Computed values

r2SCANh run on V2C (Pbcn) finished: volume of the conventional unit cell (Z = 4) = 127.8 Å³
r2SCAN run on Fe2Co2B (Cmcm) finished: volume of the conventional unit cell (20 atoms) = 203.2 Å³, volume per atom = 10.16 Å³
GFN1-xTB (tight binding) run on rhombohedral Ga₅AlP₂As₄ (R3) finished: volume of the conventional unit cell (hexagonal axes, Z = 3) = 830.0 Å³, volume per atom = 23.06 Å³
r2SCAN run on monoclinic Mg₂Ti₃O₈ (C2/m) finished: volume of the conventional unit cell (Z = 2) = 281.9 Å³, volume per atom = 10.84 Å³
PBEsol run on orthorhombic YRuPd (Imma) finished: volume of the conventional unit cell = 211.7 Å³, number of formula units Z = 4
r2SCAN+D3(BJ) run on tetragonal MgSnO₂ (I4mm) finished: volume of the conventional unit cell = 133.7 Å³, number of formula units Z = 2
HSE06 run on tetragonal Ca₁₄HgZnO₁₆ (P4/mmm) finished: volume of the conventional unit cell = 434.6 Å³, number of atoms in the cell = 32
r2SCAN+U run on CuFeO3 (R-3) finished: volume of the conventional unit cell (hexagonal axes, 30 atoms) = 292.8 Å³
rigid-ion Morse (force field) run on monoclinic ZrTiO₄ (P2/c) finished: volume of the conventional unit cell (12 atoms) = 154.1 Å³
r2SCAN run on triclinic CuAg₃Hg₂Si₂S₈ (P1) finished: volume of the conventional unit cell (Z = 1) = 344.4 Å³
HSE12s run on cubic NbO (Pm3̄m) finished: volume of the conventional unit cell (6 atoms) = 73.36 Å³
PET-OMAD-S (machine-learned potential) run on monoclinic In₂CdTe₂ (P2₁/m) finished: volume of the conventional unit cell = 292.3 Å³, number of formula units Z = 2
PBEsol run on monoclinic YSc₂In₃N₆ (C2/m) finished: volume of the conventional unit cell (24 atoms) = 297.8 Å³
r2SCAN+rVV10 run on BiSb3Te6 (Pmc21) finished: volume of the conventional unit cell = 680.0 Å³, number of formula units Z = 2
PET-OMat-S (machine-learned potential) run on pyrite-type FeTe₂ (Pa3̄) finished: volume of the conventional unit cell (12 atoms) = 248.9 Å³
SCAN+rVV10 run on cubic Pd₃PtAl₈ (Pm3̄m) finished: volume of the conventional unit cell (12 atoms) = 200.4 Å³